Computed values

* SrAg2In in F-43m: DFT-HSE06 density of states N(E) averaged over approximately E_F ± 0.2 eV 0.549 states/eV per atom, second-order elastic constant C11 39.51 GPa, second-order elastic constant C12 40.88 GPa, second-order elastic constant C44 -17.58 GPa
* BaSrPtZn in R3m: DFT-r2SCAN lattice parameter a 4.473 angstrom, c 24.50 angstrom, D_calc 5.696 g cm⁻³, average nearest-neighbor distance ⟨d_NN⟩ 2.937 angstrom
* rhombohedral ZnGeO3(0001) with a cubic ScS(100) overlayer: r²SCAN+rVV10 (remark: this method failed a lab check: work of separation) work of separation 0.89 J/m^2
* Ba2OsO5(OH) in Cm: DFT-r2SCAN number of electrons in occupied 5p states per Ba atom 5.9, band center ε_5p − E_VBM of occupied Ba states -11.91 eV, number of electrons in occupied 5d states per Os atom 4.8, band center ε_5d − E_VBM of occupied Os states -6.37 eV, number of electrons in occupied 2p states per O atom 4.9, band center ε_2p − E_VBM of occupied O states -3.60 eV
* C13H24OS2 in P21: r²SCAN+rVV10 bulk elastic modulus 12 GPa
* NaLiCuPS4 in I-4, (001)-plane biaxial strain: -0.8%: CHGNet 0.3.0 (machine-learned potential) volume 20.3 Å³ per atom
* rubidium phosphinate in Pnma: DFT-r2SCAN number of electrons in occupied 2p states per O atom 5.1, band center ε_2p − E_VBM of occupied O states -1.70 eV
* Rb3K3SrI8 in R-3m: r²SCAN+rVV10 mass-specific isochoric heat capacity at 298 K 0.250 kJ/(kg K)
* iodine(I) chloride in P21/c: B3LYP (remark: it relaxed far from the starting structure) lattice parameter a 18.602 angstrom, b-axis length 8.531 angstrom, c 12.088 angstrom, angle β between lattice vectors a and c 100.26 deg
* HfZr2Ni4Bi2Sb2 in I-42m: DFT-r2SCAN hafnium electric field gradient (V_zz) -3.83 ×10²¹ V/m², Hf quadrupolar asymmetry parameter η_Q 0.00, magnitude of C_Q(Hf) 312 MHz, highest nuclear quadrupole resonance frequency of hafnium 66.9 MHz, zirconium electric field gradient (V_zz) 0.69 ×10²¹ V/m², Zr quadrupolar asymmetry parameter η_Q 0.00
* TiTaNbIr in F-43m: DFT-r2SCAN bulk elastic modulus 223 GPa
* BaBi2Mo4O16 in C2/c, 300 K: DFT-r2SCAN median mean free path of heat-carrying phonons 8.1 nm, median phonon group velocity (heat-carrying modes) 1.8 km s⁻¹, median phonon scattering time for heat-carrying modes 4.2 ps
* zinc-blende aluminum monophosphide: HSE06+BSE real part of the complex refractive index at 589 nm with excitonic effects 3.112 [experiment: refractive index = 3.027 (at 506 nm, at the band gap energy)]
* Ni4Cu2Zn in C2/m: DFT-r2SCAN elastic constant C11 289 GPa, elastic constant C12 165 GPa, elastic constant C13 114 GPa, elastic constant C22 243 GPa, elastic constant C23 157 GPa, elastic constant C33 287 GPa
* La2Rh4CoNiB2 in I4/mmm: DFT-PBEsol transverse sound velocity v_t of the polycrystalline aggregate 2.640 km s⁻¹, Debye temperature derived from elastic moduli 362.4 K
* Mn2TiV3(PO4)6 in P1: r²SCAN+U bulk elastic modulus 141 GPa
* Ni5FeO4(BO3)2 in Pmc21: DFT-HSE06 calculated E_g 1.19 eV
* Fe6GaSi in P-6m2: PBEsol+SOC magnetic moment 1.51 μB/atom
* CuZnW2O8 in P1, 300 K: DFT-r2SCAN a-axis lattice thermal conductivity of a single 100 nm grain 2.8 W/m·K, grain-interior phonon thermal conductivity parallel to b at 100 nm grain size 4.6 W/m·K, κ_L along c in a single 100 nm grain 2.2 W/m·K
* Ca3C3Te in P-6m2: DFT-r2SCAN formation enthalpy -0.63 eV atom⁻¹
* MgNb4VO12 in P1: r²SCAN+U energy above the convex hull 70 meV atom⁻¹, D_calc 4.80 g cm⁻³
* Fr2Te5 in C2/m: r²SCAN+rVV10 electron effective mass m* along a direction tilted 17° from the reciprocal axis a* 0.12 m0, effective mass m_n* for electrons 17° away from the c axis 1.9 m0, electron effective mass m_e* along the b direction 4.1 m0
* Ru2RhPt in P4mm: DFT-r2SCAN bulk elastic modulus 304 GPa
* Ba2Pd2In in Fdd2: DFT-r2SCAN CIELAB lightness L* 75, a* value 3, b* coordinate in CIELAB colour space 5, CIELAB chroma C* 6
* HfZrGe2Sb2 in P4mm: DFT-r2SCAN real part of the dielectric constant at a wavelength of 633 nm 14, imaginary part of the relative permittivity at 633 nm 21
* LaV3O9 in P21/m, Mg_La center: DFT-HSE06 E(-1/+1) - E_VBM 1.37 eV, E_CBM - E(-1/+1) 2.83 eV
* Y5Zr in Amm2: DFT-r2SCAN mean net atomic charge of Y from Bader analysis 0.43 e, mean net atomic charge of Zr from Bader analysis -1.85 e
* Rb2AmO4 in I4/mmm: DFT-r2SCAN in-plane electron effective mass m*_ab 2.8 m0
* ZnGaPS in R3m: r²SCAN+rVV10 calculated E_g 2.07 eV
* La6AgAl in I4/mmm: DFT-r2SCAN reflectivity at 450 nm 67 %, reflectivity at 550 nm 71 %, reflectivity at 633 nm 70 %, reflectivity at 650 nm 70 %
* orthorhombic gadolinium scandium oxide: rev-vdW-DF2 formation enthalpy -3.71 eV atom⁻¹
* Sr5In2Ge in I4/mcm: DFT-r2SCAN average atomic basin volume of strontium from Bader analysis 25.9 Å³, average atomic basin volume of indium from Bader analysis 50.7 Å³, average atomic basin volume of germanium from Bader analysis 65.7 Å³